| Formula | Symmetry | System | Method | Acceptor ionization energy (0/-1) [eV] | Acceptor level (0/-1) below Ec [eV] |
|---|---|---|---|---|---|
| Zn2GeSiN4 | I-4 | C on N's site | r2SCAN with HSE06 band edges | 1.81 | 2.19 |